Calculated properties

Q: What does GGA-PBEsol give for Co3Ge2SiTi3 (No. 189)?
A: The total magnetic moment per formula unit is 0.00 μB.

Q: What does r²SCAN give for BeB2O4 (R-3)?
A: The total spin moment is 0.00 μB/formula unit.

Q: What does r²SCAN give for ScNiRu2B (P4/mmm)?
A: The net moment is 0.24 μB/formula unit.

Q: What does r²SCAN give for LaAuAs2 (Fmm2)?
A: The magnetic moment is 0.00 μB per formula unit.

Q: What does r²SCAN give for AlCaO2 (No. 7)?
A: The magnetic moment per formula unit is 0.00 μB.

Task: estimate the r2SCAN+rVV10 result for In2MoS2Sn (No. 166).
Answer: total magnetic moment per formula unit 0.00 μB

Task: estimate the r2SCAN+rVV10 result for Cu4Ge2K (No. 166).
Answer: magnetic moment 0.00 μB/formula unit

Task: estimate the r2SCAN+U result for CaMoO6Ta (No. 4).
Answer: total spin moment per formula unit 0.00 μB